α-SrCN2 in Pnma, at 300 K by DFT (r2SCAN) → isochoric heat capacity 1.74 MJ/(m³ K)
In2(CN2)3 in R-3c, at 600 K by DFT (r2SCAN) → isochoric heat capacity 2.41 MJ/(m³ K)
calcium metatantalate in P4<sub>2</sub>/mnm, T = 300 K by DFT (r2SCAN) → isochoric heat capacity 2.52 MJ/(m³ K), cubic forces at classical thermal displacements percent of harmonic 14
phosphorus(V) oxide in Fdd2, T = 600 K by DFT (r2SCAN) → isochoric heat capacity 2.70 MJ/(m³ K)